Simulation summary

| Crystal | Symmetry | System | Theory | Remark | Result |
|---|---|---|---|---|---|
| AgF₅InLi | C2/c | - | r2SCAN shifted to the HSE06 gap | - | refractive index at 589 nm (at 7° from c) 1.50; refractive index at 589 nm (nearly perpendicular to the bc plane) 1.51; refractive index at 589 nm (along b) 1.51 |
| CdCu₂GeS₃Se | Cm | - | r²SCAN | - | elastic constant (C44) 38.7 GPa; elastic constant (C55) 38.2 GPa; elastic constant (C66) 17.3 GPa; elastic constant (C15) -0.9 GPa; elastic constant (C25) 0.5 GPa; elastic constant (C35) -0.3 GPa |
| Y₂Si₂O₇ (yttrium disilicate) | Fd-3m | uniaxially strained by +0.5% along [110] | HSE12s | - | calculated band gap 7.03 eV |
| monoclinic HfTe₃(001) deposited on tetragonal Mo₂N(001) | - | - | r2SCAN+rVV10 | - | work of separation 1.65 J/m²; shortest distance across 2.79 Å; contact potential 1.09 eV |
| pyrochlore yttrium pyrogermanate | Fd-3m | Mg-for-Y substitution (Mg_Y) | r2SCAN with HSE06 band edges | further charges may be stable | unpaired electrons (charge 0) 1; unpaired electrons (charge -1) 0.00 |
| CrZrSe3 | R-3 | - | r²SCAN | - | shear modulus 38.2 GPa; Young's modulus 97.2 GPa; Poisson ratio 0.27; density 5.58 g/cm³; hydrostatic bulk modulus 71.4 GPa; universal anisotropy index 0.26 |
| NiRu₅W₂ | Amm2 | under biaxial strain of +2% in the (001) plane | LDA | doubtful: the average over energy may be far from the value at the Fermi level itself, and can even change the other way | density of states within about 0.2 eV of the Fermi level 0.761 states/eV per atom |
| NaCrP2S6 | Fdd2 | (100) surface | r²SCAN | - | surface energy 0.41 J/m2 |
| F₂NbS₂(2-12) | P-1 | 2 F (out of SF₂) termination above S (out of Nb₂S₂), SF₂, Nb₂S (out of Nb₂S₂), S (out of SF₂) and SF₂, from the bulk band edges | r2SCAN+rVV10 | - | surface electron affinity 4.26 eV |
| TaNb5Rh2 | P-4m2 | - | r²SCAN | - | shear modulus 98.6 GPa; Young's modulus 257 GPa; Poisson ratio 0.30; density 10.4 g/cm³; hydrostatic bulk modulus 218 GPa; universal anisotropy index 0.63 |
| H₈Na₃W | I-42m | - | r²SCAN | - | volume 10.4 Å³/atom |
| Cu₁₁Mn₁₃O₃₂ | R3 | temperature: 300, grain: 50, mass of: Cu, mass: 300.0 | Boltzmann equation in r2SCAN+U, with Cu's mass set to 300 | - | mean width of the phonons, as a share of their frequency, at 300 K by the Boltzmann equation in r2SCAN+U, with one element's mass changed 2.71 %; share of the lattice thermal conductivity that is tunnelling between modes at 300 K by the Boltzmann equation in r2SCAN+U, with one element's mass changed 29.08 %; share of the heat-carrying phonons' scattering that is by four-phonon collisions at 300 K by the Boltzmann equation in r2SCAN+U, with one element's mass changed 10.4 %; free path beyond which half of the heat is carried at 300 K by the Boltzmann equation in r2SCAN+U, with one element's mass changed 51.2 nm |
| CdLu₂Se₄ | Fd-3m | start: r²SCAN | GW (G0W0 from r2SCAN) | - | calculated band gap 2.04 eV |
| AlIrLaO₆ | P-31c | at T = 600 K | r²SCAN | - | frequency below which heat is carried (50%) 63 cm-1; frequency below which heat is carried (90%) 205 cm-1 |
| Br₆NpRbSr | P-31c | - | r2SCAN+U | - | other spins edge below the valence band top 1.54 eV; other spins edge above the conduction band bottom 0.85 eV |
| Ca(HF₂)₂ (calcium hydrogen difluoride) | Fddd | - | r²SCAN | - | nearest neighbours (H–F) 1.14 Å; nearest neighbours (Ca–F) 2.34 Å |